NiCo (space group Pm-3m)
functional: PBEsol+SOC
total spin moment: 2.26 μB per formula unit

VMnSe2 (space group P-4m2)
functional: MS-B86bl
total spin moment: 0.00 μB per formula unit

MnCo2P2O8 (space group P21/c)
functional: PBE+U
magnetic moment per formula unit: 0.00 μB

indium(I) chloride (space group Pnma)
functional: r²SCAN+rVV10
net magnetic moment: 0.00 μB per formula unit

AcRh2In2 (space group P4/nmm)
functional: r²SCAN
total magnetic moment: 0.00 μB per formula unit

CuCo3O6 (space group C2/m)
functional: r²SCAN
magnetic moment: 2.0 μB per formula unit

hexavanadium tridecaoxide (space group C2/m)
functional: rVV10
magnetic moment: 3.99 μB/formula unit

Be4TeSe3 (space group Pmn21)
functional: r²SCAN+rVV10
magnetic moment: 0.00 μB/formula unit

MnPt2 (space group Immm)
functional: r²SCAN
remark: not the ground state
total spin moment per formula unit: 4.23 μB

Tl4BaV2O8 (space group Cm)
functional: r²SCAN+rVV10
net magnetic moment: 0.00 μB/formula unit

Hf19N18 (space group R-3)
functional: r²SCAN
total spin moment per formula unit: 0.00 μB

RbNa3Pt2C4 (space group Pm)
functional: r²SCAN+rVV10
net magnetic moment: 0.00 μB per formula unit